First-principles data

* GaAl4PSb4 (space group R3m): MS-PBEl volume of the unit cell (hexagonal axes) 837.6 Å³, number of formula units Z 3
* CuAlS2 (space group #111): r²SCAN volume of the unit cell (Z = 2) 162.9 Å³
* CsRb2Au3Br6 (space group #12): GGA-PBEsol volume of the unit cell 1213 Å³, number of atoms in the cell 24, volume per atom 50.54 Å³
* V2CrTi (space group P4/mmm): HSE volume of the unit cell 53.19 Å³, number of formula units Z 1
* Bi4S3Te3 (space group #10): MACE-MPA-0+D3(BJ) (machine-learned potential) volume of the unit cell (10 atoms) 300.0 Å³
* SrTiNiAs2 (space group I-4m2): r²SCAN volume of the unit cell 203.1 Å³, number of atoms in the cell 10, volume per atom 20.31 Å³
* Au2AgIn (space group #25): GGA-PBEsol volume of the unit cell (4 atoms) 71.75 Å³
* Tl2PBr (space group P4/mmm): GGA-PBE volume of the unit cell (Z = 1) 111.4 Å³
* SrNiSi (space group P4/nmm): BEEF-vdW volume of the unit cell 143.0 Å³, number of formula units Z 2
* Ta2PtAl3 (space group #166): GGA-PBEsol volume of the unit cell (hexagonal axes) 275.5 Å³, number of formula units Z 3
* BaRhGeSi2 (space group #107): AM05 volume of the unit cell (10 atoms) 195.4 Å³, volume per atom 19.54 Å³
* SbP3O9 (space group #9): HSE volume of the unit cell (52 atoms) 790.9 Å³
* SrPrMn2O6 (space group #31): PBE+U volume of the unit cell 238.6 Å³, number of formula units Z 2
* In5BP6 (space group Cm): PET-OMat-S (machine-learned potential) volume of the unit cell (Z = 2) 558.7 Å³
* BaZn2GeAl (space group I4mm): vdW-DF3-opt2 volume of the unit cell (Z = 2) 217.3 Å³
* LaYAl2O6 (space group I-42m): WC volume of the unit cell 209.8 Å³, number of atoms in the cell 20